Task: estimate the r2SCAN+U result for VB4O7 (Cmcm).
Answer: specific heat capacity at constant volume c_V (T = 298 K) 0.724 J/(g K)

Q: What does r2SCAN+rVV10 give for Cs3SbS3 (P2_13)?
A: The specific heat capacity at constant volume c_V (T = 298 K) is 0.271 J/(g K).

Task: estimate the r2SCAN meta-GGA result for Gd3Sb5O12 (I-43m).
Answer: specific heat capacity at constant volume c_V (T = 298 K) 0.319 J/(g K)

Task: estimate the r2SCAN meta-GGA result for intermetallic TiIrZnAl (F-43m).
Answer: specific heat capacity at constant volume c_V (T = 298 K) 0.273 J/(g K)